Simulation summary

15R-ZnS by r2SCAN meta-GGA → mass-specific heat capacity at 300 K 0.465 J/g·K
ZrO2, two-dimensional (2D) nanosheet by r2SCAN meta-GGA → EA 3.22 eV
ZnBe4Te5 (space group I-4, tetragonal), temperature: 300, grain: 20 by r2SCAN meta-GGA → lattice contribution to the c-axis thermal conductivity at 300 K from Boltzmann transport theory at the r2SCAN level 22.32 W m-1 K-1
HfSiO4 (space group I41/amd, tetragonal), interstitial Ti diffusion, zircon-type, doubly positive, unpaired electrons: 2 by HSE06 hybrid DFT → energy barrier for migration along [0 0 1] 0.33 eV
MgPt4PdSb (space group P4/mmm), neutral Mg vacancy, 28-atom cell by r2SCAN meta-GGA → electronic DOS in a window of about ±0.4 eV centered on the Fermi energy 0.505 states/eV per atom
ScAs3Se4Te2 (space group Cm) by r²SCAN+D3(BJ) → mean atomic volume 26.1 Å³ per atom
BaAu2 (space group P6/mmm, hexagonal), in the BaGe2 lattice by SOGGA11 → elastic modulus C33 45.75 GPa, elastic modulus C44 10.71 GPa, VRH Poisson's ratio 0.435
delafossite CuAlO2 (space group R-3m, rhombohedral), Be substitutional on Al (Be_{Al}), 1 out of 7 by PET-OMat-S+D3(BJ) (machine-learned potential) → substitution energy 2.50 eV
In4AlN4As (space group I-4m2) by DFT (PBEsol) → electronic DOS in a window of about ±0.2 eV centered on the Fermi energy 0.161 states/eV per atom
KCu4AsS4 (space group P21, monoclinic), interstitial H (H_{i}), in the growth environment that most promotes this defect by r²SCAN with HSE06 band edges → energy of formation for net charge +1 with the electron chemical potential at the VBM 0.49 eV, energy of formation for net charge 0 with the electron chemical potential at the VBM 1.71 eV, energy of formation for net charge -1 with the electron chemical potential at the VBM 2.73 eV
U2PtC2 (space group I4/mmm) by r2SCAN meta-GGA → unscreened Drude ħω_p 3.11 eV, smallest principal Drude plasma energy ħω_p 1.61 eV, lowest volume plasmon energy E_p 16.76 eV, solar absorptance α_s (opaque) 51 %, VLT (10 nm film) 26 %, hyperbolic window width 0.00 eV
TiAsTe (space group Immm, orthorhombic) by r2SCAN meta-GGA → C11 163 GPa, C12 26.1 GPa, C13 65.9 GPa, C22 191 GPa, C23 36.5 GPa, C33 171 GPa
La2MgAu4Sn (space group P-3m1, trigonal) by r2SCAN meta-GGA → orbital-resolved DOS at E_F for La 5d (eV⁻¹ per La atom) 1.39, orbital-resolved DOS at E_F for La 4f (eV⁻¹ per La atom) 0.14, orbital-resolved DOS at E_F for Au 5d (eV⁻¹ per Au atom) 0.096, orbital-resolved DOS at E_F for Sn 5s (eV⁻¹ per Sn atom) 0.053, orbital-resolved DOS at E_F for Sn 5p (eV⁻¹ per Sn atom) 0.92
Ba14Au6N3 (space group P3m1, trigonal) by r2SCAN meta-GGA → number of 5p electrons per barium atom in filled states 6.0, barium 5p band centre (filled states only, Fermi level at zero) -14.17 eV, number of 5d electrons per gold atom in filled states 9.9, gold 5d band centre (filled states only, Fermi level at zero) -4.62 eV, number of 2p electrons per nitrogen atom in filled states 4.7, nitrogen 2p band centre (filled states only, Fermi level at zero) -2.06 eV
Na2Sn(PO4)2 (space group P-3, trigonal) by r2SCAN meta-GGA → m_e* 0.64 m_e
AlTaO4 (space group C2/m, monoclinic) by r2SCAN meta-GGA (remark: without LO-TO splitting) → ω_max(Γ) 954 1/cm